[r2SCAN meta-GGA] intermetallic CaPt₄Ga₆ in P6̄m2: plasma frequency ωp = 4.99 eV, √⟨v_F²⟩ = 6.63 ×10⁵ m/s, bulk resistivity × electron mean free path = 14.6 ×10⁻¹⁶ Ω m², ħω_p,min = 3.98 eV, Drude plasma energy (maximum over directions) = 6.56 eV, ρλ along the most favorable axis = 9.57 ×10⁻¹⁶ Ω m²
[r2SCAN meta-GGA] SrCu2SbAs in P4/nmm: plasma frequency ωp = 4.40 eV, √⟨v_F²⟩ = 6.69 ×10⁵ m/s, bulk resistivity × electron mean free path = 18.1 ×10⁻¹⁶ Ω m², ħω_p,min = 2.18 eV, Drude plasma energy (maximum over directions) = 5.17 eV, ρλ along the most favorable axis = 13.4 ×10⁻¹⁶ Ω m²
[r2SCAN meta-GGA] Ni2PdSb in Pmmn: plasma frequency ωp = 5.36 eV, √⟨v_F²⟩ = 4.90 ×10⁵ m/s, bulk resistivity × electron mean free path = 8.68 ×10⁻¹⁶ Ω m², ħω_p,min = 4.92 eV, Drude plasma energy (maximum over directions) = 5.85 eV, ρλ along the most favorable axis = 7.48 ×10⁻¹⁶ Ω m²
[r2SCAN+rVV10] LaTe in P63/mmc: plasma frequency ωp = 1.45 eV, √⟨v_F²⟩ = 3.62 ×10⁵ m/s, bulk resistivity × electron mean free path = 91.2 ×10⁻¹⁶ Ω m², ħω_p,min = 1.34 eV, Drude plasma energy (maximum over directions) = 1.64 eV, ρλ along the most favorable axis = 73.4 ×10⁻¹⁶ Ω m²
[r2SCAN meta-GGA] intermetallic YRhAgAu in Pmmm: plasma frequency ωp = 3.41 eV, √⟨v_F²⟩ = 8.45 ×10⁵ m/s, bulk resistivity × electron mean free path = 37.7 ×10⁻¹⁶ Ω m², ħω_p,min = 3.25 eV, Drude plasma energy (maximum over directions) = 3.50 eV, ρλ along the most favorable axis = 36.1 ×10⁻¹⁶ Ω m²
[r2SCAN meta-GGA] intermetallic Cs₂AgAu in Amm2: plasma frequency ωp = 0.60 eV, √⟨v_F²⟩ = 3.72 ×10⁵ m/s, bulk resistivity × electron mean free path = 537 ×10⁻¹⁶ Ω m², ħω_p,min = 0.46 eV, Drude plasma energy (maximum over directions) = 0.70 eV, ρλ along the most favorable axis = 449 ×10⁻¹⁶ Ω m²
[r2SCAN+rVV10] La2BiSe in R-3m: plasma frequency ωp = 3.39 eV, √⟨v_F²⟩ = 5.34 ×10⁵ m/s, bulk resistivity × electron mean free path = 23.7 ×10⁻¹⁶ Ω m², ħω_p,min = 3.32 eV, Drude plasma energy (maximum over directions) = 3.52 eV, ρλ along the most favorable axis = 21.5 ×10⁻¹⁶ Ω m²
[r2SCAN+rVV10] Sn₂Sb₂Te₅ in P3̄m1: plasma frequency ωp = 1.15 eV, √⟨v_F²⟩ = 4.67 ×10⁵ m/s, bulk resistivity × electron mean free path = 199 ×10⁻¹⁶ Ω m², ħω_p,min = 0.71 eV, Drude plasma energy (maximum over directions) = 1.32 eV, ρλ along the most favorable axis = 152 ×10⁻¹⁶ Ω m²
[r2SCAN meta-GGA] intermetallic Cr₂Ni₉Pd in P4/mmm: plasma frequency ωp = 3.10 eV, √⟨v_F²⟩ = 2.01 ×10⁵ m/s, bulk resistivity × electron mean free path = 12.1 ×10⁻¹⁶ Ω m², ħω_p,min = 2.15 eV, Drude plasma energy (maximum over directions) = 3.48 eV, ρλ along the most favorable axis = 10.1 ×10⁻¹⁶ Ω m²
[r2SCAN meta-GGA] Mg17Al11Sn in Cm: plasma frequency ωp = 4.04 eV, √⟨v_F²⟩ = 6.57 ×10⁵ m/s, bulk resistivity × electron mean free path = 21.8 ×10⁻¹⁶ Ω m², ħω_p,min = 4.01 eV, Drude plasma energy (maximum over directions) = 4.07 eV, ρλ along the most favorable axis = 21.4 ×10⁻¹⁶ Ω m²
[r2SCAN meta-GGA] Y₂FeSi (yttrium iron silicide) in Amm2: plasma frequency ωp = 1.26 eV, √⟨v_F²⟩ = 2.97 ×10⁵ m/s, bulk resistivity × electron mean free path = 103 ×10⁻¹⁶ Ω m², ħω_p,min = 0.76 eV, Drude plasma energy (maximum over directions) = 1.63 eV, ρλ along the most favorable axis = 74.1 ×10⁻¹⁶ Ω m²
[r2SCAN+U] MnRhTiO₆ (manganese rhodium titanium oxide) in P3̄1c: plasma frequency ωp = 0.95 eV, √⟨v_F²⟩ = 1.59 ×10⁵ m/s, bulk resistivity × electron mean free path = 89.1 ×10⁻¹⁶ Ω m², ħω_p,min = 0.92 eV, Drude plasma energy (maximum over directions) = 0.97 eV, ρλ along the most favorable axis = 84.3 ×10⁻¹⁶ Ω m²